First-principles data

r²SCAN+rVV10 with HSE06 band edges gives Zr replacing Dy in NaDySe₂ in No. 166 (remark: further charges may be stable; 4f levels left out) a (+/0) donor level above the valence band of 1.92 eV and a (+/0) donor level below the conduction band of 0.70 eV. HSE06 gives B replacing Si in alpha-silicon nitride in No. 159 (multiplicity 6, Wyckoff letter c, fractional position 0.09, 0.83, 0.29) (remark: further charges may be stable) a (0/-) acceptor level above the valence band of 0.91 eV and a (0/-) acceptor level below the conduction band of 5.22 eV. HSE06 predicts that N on S's site in I-Cu2WS4 in I-42m has a (0/-) acceptor level above the valence band of 0.77 eV and a (0/-) acceptor level below the conduction band of 1.56 eV. HSE06 gives an Al-on-Se antisite defect in Al₂Se₃ (aluminum selenide) in No. 9 (Wyckoff position 4a (0.15, 0.25, 0.89)) (remark: further charges may be stable) a (0/-) acceptor level above the valence band of 1.57 eV and a (0/-) acceptor level below the conduction band of 1.39 eV. PBE0 gives Be replacing B neighboring Mg replacing B in h-boron nitride (remark: Be_B–Mg_B(-1) has rearranged away from the named sites; Be_B–Mg_B(-2) has rearranged away from the named sites) a (-/2-) double acceptor level above the valence band of 2.93 eV. DD-RSH-CAM predicts that S replacing P in Au₃SnP₇ in No. 11 (Wyckoff 4f, x = 0.28, y = 0.09, z = 0.2) has a (+/0) donor level above the valence band of 0.38 eV and a (+/0) donor level below the conduction band of 0.01 eV. HSE06 gives Cl replacing O in CaTe₂O₅ in No. 14 (4e Wyckoff site, (x, y, z) = (0.48, 0.61, 0.09)) a (+/0) donor level above the valence band of 2.66 eV, a (+/0) donor level below the conduction band of 2.06 eV, a (0/-) acceptor level above the valence band of 3.01 eV and a (0/-) acceptor level below the conduction band of 1.71 eV. r²SCAN+rVV10 with HSE06 band edges gives the Te self-interstitial in ordered Cd₀.₇₅Zn₀.₂₅Te in No. 121 a (+/0) donor level above the valence band of 0.32 eV and a (+/0) donor level below the conduction band of 1.39 eV. HSE06 predicts that Sb replacing Ge in ordered Sn₀.₈₇₅Ge₀.₁₂₅O₂ in No. 71 has a (+/0) donor level above the valence band of 2.81 eV and a (+/0) donor level below the conduction band of 0.02 eV. HSE06 predicts that a Zr-on-Zn antisite defect in Bi₂ZnZrO₆ in No. 146 (remark: further charges may be stable) has a (2+/0) transition level above the valence band of 3.15 eV and a (2+/0) transition level below the conduction band of 1.10 eV. r²SCAN with HSE06 band edges predicts that Mg replacing Cu in Cu₂SiSe₃ in No. 9 (Wyckoff position 4a (0, 0.09, 0)) has a (+/0) donor level above the valence band of 1.38 eV and a (+/0) donor level below the conduction band of 0.01 eV. r²SCAN with HSE06 band edges gives C on O's site in SrTe3O8 in P42/m (site 8k at 0.19 0.59 0.19) (remark: further charges may be stable) a (+/0) donor level above the valence band of 2.21 eV and a (+/0) donor level below the conduction band of 1.51 eV. DD-RSH-CAM gives In replacing Zn in ZnPdF₆ in No. 148 (remark: further charges may be stable) a (+/0) donor level above the valence band of 4.48 eV and a (+/0) donor level below the conduction band of 2.23 eV. r²SCAN+rVV10 with HSE06 band edges gives Sr replacing Ag in AgGaTeSe in No. 9 a (+/0) donor level above the valence band of 1.28 eV and a (+/0) donor level below the conduction band of 0.01 eV. HSE06 gives Dy replacing Ca in Ca₅Bi₃F in No. 140 (multiplicity 4, Wyckoff letter c, fractional position 0, 0, 0) (remark: 4f levels left out) a (+/0) donor level above the valence band of 0.42 eV and a (+/0) donor level below the conduction band of 0.00 eV. r2SCAN gives Ge replacing Si in a-Hf₂Si₂N₂O₅ (site average) (remark: the same calculation in HSE06 failed its lab check in oxides; a learned potential made the glass) a (+/0) donor level above the valence band of 0.04 eV, a (0/-) acceptor level above the valence band of 3.00 eV, a (-/2-) double acceptor level above the valence band of 1.95 eV and a (0/2-) transition level above the valence band of 2.47 eV. PBE0 gives Ge replacing La neighboring Ge replacing La in A-lanthanum oxide a (2+/0) transition level above the valence band of 3.35 eV and a (0/2-) transition level above the valence band of 3.95 eV. HSE06 predicts that interstitial Te in Ba4Nb2TeO12 in R3m (remark: further charges may be stable) has a (6+/5+) transition level above the valence band of 2.40 eV, a (6+/5+) transition level below the conduction band of 2.03 eV, a (5+/4+) transition level above the valence band of 2.46 eV and a (5+/4+) transition level below the conduction band of 1.97 eV. HSE06 gives the O self-interstitial in tetragonal lead(II) oxide (remark: further charges may be stable) a (0/2-) transition level above the valence band of 1.41 eV and a (0/2-) transition level below the conduction band of 0.55 eV. DD-RSH-CAM gives N replacing Se in Ba₂GeTe₂Se₂ in No. 11 (remark: further charges may be stable) a (0/-) acceptor level above the valence band of 0.80 eV and a (0/-) acceptor level below the conduction band of 1.13 eV. r²SCAN with HSE06 band edges gives F replacing S in Cu₂SiSeS₂ in No. 44 (remark: further charges may be stable) a (+/-) transition level above the valence band of 1.17 eV and a (+/-) transition level below the conduction band of 0.09 eV. HSE06 predicts that N replacing C in Al₂CS in No. 122 has a (+/0) donor level above the valence band of 2.48 eV and a (+/0) donor level below the conduction band of 0.05 eV. r²SCAN+rVV10 with HSE06 band edges predicts that Te vacancy in AgInTeSe in Cc has a (2+/0) transition level above the valence band of 0.09 eV and a (2+/0) transition level below the conduction band of 0.83 eV. HSE06 predicts that C replacing Bi in BaMg₅Bi₄ in No. 164 (Wyckoff 2d, x = 1/3, y = 2/3, z = 0.4) has a (0/-) acceptor level above the valence band of 0.00 eV and a (0/-) acceptor level below the conduction band of 0.59 eV.